DFT results

When orthorhombic Sc4As3Te (Cmmm, no. 65) is calculated with DFT (r2SCAN), the Sc 3d orbital occupancy per atom is 1.8, the scandium 3d band centre (filled states only, Fermi level at zero) is -3.03 eV, the As 4s orbital occupancy per atom is 1.6, the arsenic 4s band centre (filled states only, Fermi level at zero) is -11.25 eV, the As 4p orbital occupancy per atom is 4.1 and the arsenic 4p band centre (filled states only, Fermi level at zero) is -3.17 eV.
We ran r2SCAN with HSE06 band edges on As on S's site in In6S7 (P21/m) (site 2e at 0.24 0.25 0.23, in the growth that favours it most) and found that its formation energy in the -1 charge state with the Fermi level at the valence band maximum is 0.92 eV.